NaLaVO4 [I4mm]
functional: PBE
volume of the conventional unit cell (Z = 2): 176.9 Å³

Nb3Mo5 [P4/mmm, No. 123]
functional: r2SCAN
volume of the conventional unit cell: 131.4 Å³
number of formula units Z: 1

Cd2ZnS3 [Imm2]
functional: PET-OMAD-S+D3(BJ) (machine-learned potential)
volume of the conventional unit cell: 265.1 Å³
number of formula units Z: 2
volume per atom: 22.09 Å³

Sc2AlGaSb4 [P3m1, No. 156]
functional: PBEsol
volume of the conventional unit cell: 769.0 Å³
number of formula units Z: 3